DFT results

## LiSrAs (Pnma, #62)
Boltzmann equation in the hybrid HSE06 results
fractional contribution of the wave-like channel to κph at T = 300 K (BTE, HSE06 force constants): 6.00 %
ratio of κL along the most conductive direction to that along the least conductive at 300 K (Boltzmann transport, HSE06): 1.79
HSE06 Boltzmann-transport lattice thermal conductivity κl along the poorest-conducting direction at 300 K: 1.91 W/mK
mean ratio of phonon linewidth to phonon frequency at 300 K from the Boltzmann equation with HSE06 force constants: 2.20 %
directionally averaged HSE06 κL at 300 K: 2.53 W/mK

## LuMoO4 (C2/c, #15)
Boltzmann equation in the hybrid HSE06 results
fractional contribution of the wave-like channel to κph at T = 300 K (BTE, HSE06 force constants): 6.00 %
mean ratio of phonon linewidth to phonon frequency at 300 K from the Boltzmann equation with HSE06 force constants: 2.20 %

## beta′-MoO3
Boltzmann equation in the hybrid HSE06 results
fractional contribution of the wave-like channel to κph at T = 300 K (BTE, HSE06 force constants): 21.80 %
ratio of κL along the most conductive direction to that along the least conductive at 300 K (Boltzmann transport, HSE06): 2.44
HSE06 Boltzmann-transport lattice thermal conductivity κl along the poorest-conducting direction at 300 K: 3.08 W/mK
mean ratio of phonon linewidth to phonon frequency at 300 K from the Boltzmann equation with HSE06 force constants: 3.57 %
directionally averaged HSE06 κL at 300 K: 4.7 W/mK

## CoTi2O2(PO4)2 (P21/c, #14)
Boltzmann equation in the hybrid HSE06 results
fractional contribution of the wave-like channel to κph at T = 300 K (BTE, HSE06 force constants): 12.60 %
mean ratio of phonon linewidth to phonon frequency at 300 K from the Boltzmann equation with HSE06 force constants: 1.79 %

## Mn4Ta2O9 (P-3c1, #165)
Boltzmann equation in the hybrid HSE06 results
fractional contribution of the wave-like channel to κph at T = 300 K (BTE, HSE06 force constants): 14.61 %
mean relative phonon linewidth at 300 K (HSE06): 3.4 %

## CuZn2AlSe4 (I-42m, #121)
Boltzmann equation in the hybrid HSE06 results
fractional contribution of the wave-like channel to κph at T = 300 K (BTE, HSE06 force constants): 1.67 %
ratio of κL along the most conductive direction to that along the least conductive at 300 K (Boltzmann transport, HSE06): 1.09
HSE06 Boltzmann-transport lattice thermal conductivity κl along the poorest-conducting direction at 300 K: 7.47 W/mK
mean relative phonon linewidth at 300 K (HSE06): 1.5 %
directionally averaged HSE06 κL at 300 K: 7.69 W/mK

## Rb2Te3 (Pnma, #62)
Boltzmann equation in the hybrid HSE06 results
fractional contribution of the wave-like channel to κph at T = 300 K (BTE, HSE06 force constants): 33.76 %
ratio of κL along the most conductive direction to that along the least conductive at 300 K (Boltzmann transport, HSE06): 1.47
HSE06 Boltzmann-transport lattice thermal conductivity κl along the poorest-conducting direction at 300 K: 0.24 W/mK
mean ratio of phonon linewidth to phonon frequency at 300 K from the Boltzmann equation with HSE06 force constants: 5.71 %
directionally averaged HSE06 κL at 300 K: 0.30 W/mK

## Mg3Al2Se6 (R3)
Boltzmann equation in the hybrid HSE06 results
fractional contribution of the wave-like channel to κph at T = 300 K (BTE, HSE06 force constants): 2.16 %
ratio of κL along the most conductive direction to that along the least conductive at 300 K (Boltzmann transport, HSE06): 1.02
HSE06 Boltzmann-transport lattice thermal conductivity κl along the poorest-conducting direction at 300 K: 4.46 W/mK
mean ratio of phonon linewidth to phonon frequency at 300 K from the Boltzmann equation with HSE06 force constants: 1.29 %
average κL at 300 K (HSE06, BTE): 4.49 W/mK
κl,avg (HSE06, T = 300 K, grain size 20 nm): 1.4 W/mK